Computed values

Crystal	Space group	Method	Result
MnSe	Cmc21	DFT-PBEsol	unit cell volume 184.6 Å³; number of atoms in the cell 8
YAl	Pm-3m	r2SCAN-L	conventional cell volume 45.99 Å³; number of atoms in the cell 2
CdHgSe2	P3m1	DFT-PBEsol	unit cell volume 228.6 Å³; number of atoms in the cell 8; volume per atom 28.57 Å³
Rb2RhO2	C2/m	DFT-r2SCAN	volume of the unit cell 448.4 Å³; number of formula units Z 4; volume per atom 22.42 Å³
Sc2VTe5	P-1	r2SCAN+rVV10	unit-cell volume (Z = 2) 464.0 Å³
Ti4IrC2	Cmcm	DFT-r2SCAN	cell volume V (Z = 4) 361.8 Å³
tetragonal BaMoO4	-	DFT-PBE	unit cell volume 419.0 Å³; number of formula units Z 4; volume per atom 17.46 Å³
Sc3GaO	Pmmm	DFT-r2SCAN	volume of the conventional unit cell 83.95 Å³; number of atoms in the cell 5